Formula; Space group; Theory; Magnetic moment [μB per atom]
monoclinic ruthenium ditelluride; P21/m; r2SCAN+rVV10; 0.00
tetragonal Sr2VH2O2; I4/mmm; DFT (r2SCAN); 0.00
α-triphosphorus pentanitride; C2/c; DFT (PBE); 0.00
monoclinic Tl4(OCN)Cl3; Cm; DFT (r2SCAN); 0.00